{"formula": "PbLaS2F", "sg": "#129", "xc": "HISS+SOC", "volume of the conventional unit cell (Z = 2) [Å³]": 240.8}
{"formula": "Cs2La2CoS5", "sg": "R3m", "xc": "r2SCAN+rVV10", "cell volume V (hexagonal axes) [Å³]": 1750, "number of atoms in the cell": 60, "volume per atom [Å³]": 29.16}
{"formula": "Mg4PdPt2Ag", "sg": "R-3m", "xc": "r²SCAN", "unit-cell volume (hexagonal axes, 24 atoms) [Å³]": 385.9}
{"formula": "CaPdH2", "sg": "R-3m", "xc": "BEEF-vdW", "unit cell volume (hexagonal axes, 12 atoms) [Å³]": 183.6}
{"formula": "MoAsBr", "sg": "#187", "xc": "rVV10", "unit cell volume (Z = 2) [Å³]": 125.8, "volume per atom [Å³]": 20.97}
{"formula": "SrRhC2", "sg": "Amm2", "xc": "r²SCAN", "conventional cell volume (8 atoms) [Å³]": 124.4}
{"formula": "TaHfC2", "sg": "#187", "xc": "PET-OMAD-S (machine-learned potential)", "unit cell volume [Å³]": 46.00, "number of atoms in the cell": 4, "volume per atom [Å³]": 11.50}
{"formula": "Mn2RuGe5", "sg": "#118", "xc": "r²SCAN", "volume of the conventional unit cell [Å³]": 481.3, "number of atoms in the cell": 32}
{"formula": "Ti2Te", "sg": "#194", "xc": "HSE06", "unit cell volume (6 atoms) [Å³]": 118.2}
{"formula": "Sr2HfSnO6", "sg": "#127", "xc": "PBEsol", "unit-cell volume (Z = 2) [Å³]": 267.8, "volume per atom [Å³]": 13.39}
{"formula": "NaGaAs", "sg": "C2/m", "xc": "r²SCAN", "unit cell volume [Å³]": 277.9, "number of formula units Z": 4, "volume per atom [Å³]": 23.16}
{"formula": "MgRhIn", "sg": "#131", "xc": "r²SCAN", "cell volume [Å³]": 121.3, "number of atoms in the cell": 6}
{"formula": "Bi2BeTaVO9", "sg": "#8", "xc": "r2SCAN+rVV10", "unit cell volume [Å³]": 648.5, "number of formula units Z": 4, "volume per atom [Å³]": 11.58}
{"formula": "Y5AgSe8", "sg": "#82", "xc": "PBEsol", "unit cell volume [Å³]": 629.0, "number of formula units Z": 2}
{"formula": "SrCaAl4O8", "sg": "#6", "xc": "SevenNet-0 (machine-learned potential)", "unit cell volume [Å³]": 155.2, "number of formula units Z": 1, "volume per atom [Å³]": 11.09}
{"formula": "BaCoMnOS2", "sg": "#25", "xc": "r²SCAN", "unit cell volume [Å³]": 252.7, "number of atoms in the cell": 12}
{"formula": "Zn4TeSe2S", "sg": "#160", "xc": "HSE06", "conventional cell volume (hexagonal axes) [Å³]": 569.8, "number of formula units Z": 3}
{"formula": "ordered Ta0.5Nb0.5W2", "sg": "#12", "xc": "r²SCAN", "volume of the unit cell [Å³]": 197.9, "number of atoms in the cell": 12, "volume per atom [Å³]": 16.49}
{"formula": "NbTi2O6", "sg": "#164", "xc": "MACE-MPA-0 (machine-learned potential)", "unit cell volume (Z = 1) [Å³]": 89.90, "volume per atom [Å³]": 9.989}
{"formula": "AlSc4N5", "sg": "#166", "xc": "PET-OMat-S (machine-learned potential)", "volume of the conventional unit cell (hexagonal axes) [Å³]": 327.4, "number of formula units Z": 3}
{"formula": "In4PAsBi2", "sg": "Amm2", "xc": "PBEsol+D3", "cell volume V (16 atoms) [Å³]": 510.3}
{"formula": "GeBi4STe6", "sg": "#164", "xc": "rVV10", "conventional cell volume [Å³]": 400.3, "number of atoms in the cell": 12, "volume per atom [Å³]": 33.36}
{"formula": "Li4(BH4)Cl3", "sg": "#9", "xc": "PBEsol", "volume of the unit cell (Z = 4) [Å³]": 667.7}
{"formula": "Co2Ge2Si", "sg": "#164", "xc": "LDA", "volume of the unit cell [Å³]": 62.43, "number of atoms in the cell": 5}
{"formula": "SnGe2C", "sg": "#160", "xc": "LDA", "cell volume (hexagonal axes, 12 atoms) [Å³]": 220.5}
{"formula": "Ni3In2Sb2", "sg": "#12", "xc": "r²SCAN", "volume of the unit cell (14 atoms) [Å³]": 252.4}
{"formula": "SrGeTeO6", "sg": "#149", "xc": "PBE", "unit cell volume (9 atoms) [Å³]": 126.2}
{"formula": "Ga2Sc2AlN5", "sg": "#160", "xc": "PBEsol", "unit cell volume (hexagonal axes) [Å³]": 296.7, "number of formula units Z": 3}
{"formula": "Mn3GeC", "sg": "#221", "xc": "PBE", "unit cell volume (5 atoms) [Å³]": 54.42, "volume per atom [Å³]": 10.88}
{"formula": "ordered Cd0.4Zn0.6S", "sg": "#160", "xc": "PET-OMat-S (machine-learned potential)", "volume of the conventional unit cell (hexagonal axes) [Å³]": 674.8, "number of atoms in the cell": 30}
{"formula": "MgBAsO5", "sg": "#152", "xc": "MACE-MPA-0 (machine-learned potential)", "volume of the conventional unit cell (24 atoms) [Å³]": 256.7, "volume per atom [Å³]": 10.70}
{"formula": "SrLiBi", "sg": "#187", "xc": "r²SCAN", "volume of the conventional unit cell (Z = 1) [Å³]": 91.29, "volume per atom [Å³]": 30.43}